DFT results

rhombohedral YCd2SbO6 (space group R3, #146) by ωB97X → calculated direct band gap 8.481 eV
orthorhombic Al2S2BrI (space group Pmm2, #25) by r2SCAN+D4 → calculated direct band gap 2.210 eV
chalcostibite copper antimony disulfide, +1.5% [100] uniaxial strain by DD-r2SCANH → calculated direct band gap 1.468 eV [measured: unstrained CuSbS2 (Pnma): smallest direct gap = 1.6 eV (300 K, optical absorption)]
wurtzite beryllium sulfide, ε_biax = +0.75% in the (11-20) plane by SCAN0 → calculated direct band gap 7.315 eV, strain energy Es 1.201 meV per atom, average in-plane stress (tensile positive) 1.768 GPa